DFT results

Q: What does HSE06 give for antisite nitrogen on the aluminum sublattice in hexagonal Al₅C₃N in P6₃mc (on the 2b lattice site, (x, y, z) = (1/3, 2/3, 0.89)) (remark: further charges may be stable)?
A: The E(0/-1) - E_VBM is 1.41 eV, the E_CBM - E(0/-1) is 0.22 eV, the E(-1/-2) - E_VBM is 1.52 eV and the E_CBM - E(-1/-2) is 0.10 eV.